Q: What does r2SCAN+D3(BJ) give for the (101) facet of copper aluminium diselenide (CuAlSe₂) in P4₂/m, #84 (16.7 Å film)?
A: The surface electron affinity is 3.57 eV.

Q: What does r²SCAN give for the (011) surface of YB3O6 in Ibam (ending in O over O and B, from the bulk band edges)?
A: The surface electron affinity is 2.35 eV.

Task: estimate the LDA result for RbSrCl₂Br (101) in P4/mbm, #127 (9.4 Å film).
Answer: surface electron affinity 3.01 eV

Q: What does r2SCAN+rVV10 give for the (10-12) surface of CdZnTe2 in P3m1 (ending in half a plane of Te over Cd, from the bulk band edges)?
A: The surface electron affinity is 4.36 eV.

Task: estimate the HSE06 result for the (211) facet of zirconium tin oxide (Zr₃SnO₈) in P-43m, #215 (half a layer of O termination above O, ZrSnO (out of ZrSnO₂) and 2 Zr, from the bulk band edges).
Answer: surface electron affinity 2.93 eV

Q: What does HSE06 give for the (10-17) surface of alpha-NaFeO2 in R-3m (ending in half a plane of Na over O, from the bulk band edges)?
A: The surface electron affinity is 1.86 eV.

Q: What does r²SCAN give for the (010) facet of barium yttrium oxide (Ba₂Y₂O₅) in C2/m, #12 (Ba₂Y₂O₅ termination above Ba₂Y₂O₅, from the bulk band edges)?
A: The surface electron affinity is 0.40 eV.

Task: estimate the vdW-DF2 result for Ga₂BN₃ (100) in Imm2, #44 (5.9 Å film).
Answer: surface electron affinity 3.87 eV

Q: What does rVV10 give for an isolated sheet of thallium gold oxide (TlAu₃O₆) in C2/m, #12 (1 layer)?
A: The surface electron affinity is 5.21 eV.

Q: What does r²SCAN give for brannerite-type magnesium metavanadate (010) (MgV₂O₆ termination above MgV₂O₆, from the bulk band edges)?
A: The surface electron affinity is 4.52 eV.

Q: What does HSE06 give for the (001) facet of cesium mercury indium selenide (CsHg₂InSe₄) in I222, #23 (13.8 Å film)?
A: The surface electron affinity is 3.69 eV.

Q: What does r²SCAN give for the (110) facet of calcium gallium oxide (Ca₃Ga₄O₉) in Cmm2, #35 (half a layer of O termination above Ga, from the bulk band edges)?
A: The surface electron affinity is 3.44 eV.

Task: estimate the HSE06 result for AgGaSeS (110) in Cc, #9 (Ag termination above Se, from the bulk band edges).
Answer: surface electron affinity 4.01 eV

Task: estimate the HSE12 result for a sheet of CdI2-type CaI2 in P-3m1 (1 layer).
Answer: surface electron affinity 2.23 eV

Task: estimate the r²SCAN result for the (010) facet of cobalt pyrovanadate (Co₂V₂O₇) in C2/m, #12 (12.7 Å film).
Answer: surface electron affinity 4.92 eV

Q: What does r²SCAN give for the (001) surface of alpha-FeP4 in P21/c (ending in half a plane of P over P, 2 P and Fe, from the bulk band edges)?
A: The surface electron affinity is 4.29 eV.

Task: estimate the HSE06 result for the (010) facet of indium gallium arsenide (InGa₂As₃) in Cc, #9 (InGaAs termination above As, from the bulk band edges).
Answer: surface electron affinity 4.21 eV

Task: estimate the optPBE-vdW result for an isolated sheet of hafnium zirconium selenide (Hf₄ZrSe₁₀) (+0.75% biaxial strain in its plane).
Answer: electron affinity 5.10 eV

Task: estimate the r2SCAN+U result for the (31-1) surface of Ca2Mn3O8 in C2/m (ending in 2 O over Mn, from the bulk band edges).
Answer: surface electron affinity 4.39 eV

Task: estimate the r2SCAN+rVV10 result for the (111) facet of barium strontium sulfide (BaSr₃S₄) in P4/mmm, #123 (BaS termination above SrS, from the bulk band edges).
Answer: surface electron affinity 1.99 eV

Task: estimate the r²SCAN result for the (010) facet of lanthanum metaphosphate (LaP₃O₉) in C222₁, #20 (2 O termination above 2 P, from the bulk band edges).
Answer: surface electron affinity 4.76 eV

Task: estimate the r²SCAN result for the (010) facet of copper molybdenum oxide (Cu₃Mo₂O₉) in P-1, #2 (O termination above O and Mo, from the bulk band edges).
Answer: surface electron affinity 6.68 eV

Q: What does rev-vdW-DF2 give for the (001) surface of InGaAl2O6 in C2/c (10.4 Å film)?
A: The surface electron affinity is 5.45 eV.

Q: What does HSE06 give for InSb₃S₆ (100) in P2₁/m, #11 (Sb termination above S, from the bulk band edges)?
A: The surface electron affinity is 3.61 eV.

Q: What does r²SCAN give for spinel MgRh₂O₄ (100) (half a layer of Mg termination above 2 O, from the bulk band edges)?
A: The surface electron affinity is 2.95 eV.

Q: What does HSE06 give for the (100) facet of indium gallium antimonide (InGa₄Sb₅) in I-4, #82 (14.7 Å film)?
A: The surface electron affinity is 3.88 eV.

Q: What does HSE06 give for the (001) surface of Hf3N4 in C2/m (ending in N over Hf, from the bulk band edges)?
A: The surface electron affinity is 3.89 eV.

Q: What does HSE06 give for the (010) surface of Ca3C3Cl2 in Cmcm (ending in half a plane of Cl over Cl, from the bulk band edges)?
A: The surface electron affinity is 3.05 eV.

Q: What does HSE06 give for the (11-20) surface of Cu3VTeS3 in R3m (ending in Cu over S, from the bulk band edges)?
A: The surface electron affinity is 3.31 eV.

Task: estimate the r2SCAN+U result for the (001) facet of calcium manganese tungsten oxide (Ca₂MnWO₆) in P2₁/c, #14 (O termination above 2 Ca, from the bulk band edges).
Answer: surface electron affinity 1.35 eV

Task: estimate the HSE06 result for the (10-10) facet of barium strontium manganese oxide (BaSrMn₂O₆) in P6₃/mmc, #194 (half a layer of Ba₂O₂ termination above 2 O, from the bulk band edges).
Answer: surface electron affinity 1.83 eV

Task: estimate the HSE06 result for the (100) surface of Bi6ZnO8(SO4)2 in C2 (ending in O over O, from the bulk band edges).
Answer: surface electron affinity 2.34 eV